Computed values

Task: estimate the r2SCAN result for LaY3Ag4 [P4/mmm].
Answer: energy width ΔE of the hyperbolic window 0.00 eV and mean ε2 over 800–2500 nm (interband only, no Drude term) 29

Q: What does r2SCAN give for tetragonal BaAuGe₃ [I4mm, #107]?
A: The energy width ΔE of the hyperbolic window is 0.00 eV and the mean ε2 over 800–2500 nm (interband only, no Drude term) is 26.

Task: estimate the r2SCAN result for tetragonal Sm₉Ga₄ [I4/m, #87].
Answer: energy width ΔE of the hyperbolic window 0.00 eV and mean ε2 over 800–2500 nm (interband only, no Drude term) 33

Task: estimate the r2SCAN result for monoclinic Au₅In₂Ge₂ [C2/m, #12].
Answer: energy width ΔE of the hyperbolic window 0.00 eV and mean ε2 over 800–2500 nm (interband only, no Drude term) 59

Task: estimate the r2SCAN result for tetragonal Mg₅NiCu₄ [P4/mmm, #123].
Answer: energy width ΔE of the hyperbolic window 0.00 eV and mean ε2 over 800–2500 nm (interband only, no Drude term) 25

Task: estimate the r2SCAN result for orthorhombic Y₄NiIr₃ [Pmmm, #47].
Answer: energy width ΔE of the hyperbolic window 0.00 eV and mean ε2 over 800–2500 nm (interband only, no Drude term) 40

Q: What does r2SCAN give for tetragonal Hf₂ZrCu [P4/mmm, #123]?
A: The energy width ΔE of the hyperbolic window is 0.00 eV and the mean ε2 over 800–2500 nm (interband only, no Drude term) is 49.

Q: What does r²SCAN+rVV10 give for CaInBi2 [P4/mmm]?
A: The energy width ΔE of the hyperbolic window is 0.00 eV and the mean ε2 over 800–2500 nm (interband only, no Drude term) is 46.

Task: estimate the r2SCAN result for hexagonal TaRu₇ [P6̄m2, #187].
Answer: energy width ΔE of the hyperbolic window 0.00 eV and mean ε2 over 800–2500 nm (interband only, no Drude term) 65

Task: estimate the r2SCAN result for tetragonal ZnGa₄ [P4̄2₁c, #114].
Answer: energy width ΔE of the hyperbolic window 0.00 eV and mean ε2 over 800–2500 nm (interband only, no Drude term) 103

Q: What does r²SCAN+rVV10 give for monoclinic Y₆Bi₃As₂Te [C2/m, #12]?
A: The energy width ΔE of the hyperbolic window is 0.00 eV and the mean ε2 over 800–2500 nm (interband only, no Drude term) is 4.2.

Task: estimate the r2SCAN result for tetragonal La₄Au [I4/mmm, #139].
Answer: energy width ΔE of the hyperbolic window 0.00 eV and mean ε2 over 800–2500 nm (interband only, no Drude term) 37

Q: What does r2SCAN give for tetragonal Ta₅Nb₄Mo [P4/mmm, #123]?
A: The energy width ΔE of the hyperbolic window is 0.00 eV and the mean ε2 over 800–2500 nm (interband only, no Drude term) is 14.

Q: What does r2SCAN give for monoclinic Mg₆PdAg₅ [P2/m, #10]?
A: The energy width ΔE of the hyperbolic window is 0.00 eV and the mean ε2 over 800–2500 nm (interband only, no Drude term) is 12.

Task: estimate the r2SCAN result for orthorhombic SrIn₆Sn₅ [Immm, #71].
Answer: energy width ΔE of the hyperbolic window 0.00 eV and mean ε2 over 800–2500 nm (interband only, no Drude term) 82

Q: What does r²SCAN+rVV10 give for mitrofanovite Pt₃Te₄?
A: The energy width ΔE of the hyperbolic window is 0.00 eV and the mean ε2 over 800–2500 nm (interband only, no Drude term) is 43.